DFT results

1. AgBaCa [P21/c]: DFT-r2SCAN mean Bader basin volume (Ba) 36.3 Å³, mean Bader basin volume (Ca) 29.4 Å³, mean Bader basin volume (Ag) 48.6 Å³
2. InS6Tm3 [Pnnm]: DFT-r2SCAN volume 20.6 Å³ per atom
3. BaGa2Mg2N4 [Cm]: DFT-r2SCAN (remark: signs depend on the cell's orientation) piezoelectric strain coefficient (d11) -0.8 pC/N, piezoelectric strain coefficient (d12) 1.6 pC/N, piezoelectric strain coefficient (d13) -0.5 pC/N, piezoelectric strain coefficient (d15) 0.7 pC/N, piezoelectric strain coefficient (d24) -1.6 pC/N, piezoelectric strain coefficient (d26) 2.7 pC/N
4. In2O9Sc4 [P-3c1]: Boltzmann equation in the hybrid HSE06 share of the lattice thermal conductivity that is tunnelling between modes at 300 K by the Boltzmann equation in HSE06 6.38 %, ratio of the best direction's lattice thermal conductivity to the worst's at 300 K by the Boltzmann equation in HSE06 1.07, lattice thermal conductivity in its worst direction at 300 K by the Boltzmann equation in HSE06 9.04 W/(m K), mean width of the phonons, as a share of their frequency, at 300 K by the Boltzmann equation in HSE06 1.70 %, mean lattice thermal conductivity at 300 K by the Boltzmann equation in HSE06 9.26 W/(m K), mean lattice thermal conductivity in HSE06 at 300 K in grains of 20 nm 2.9 W/(m K)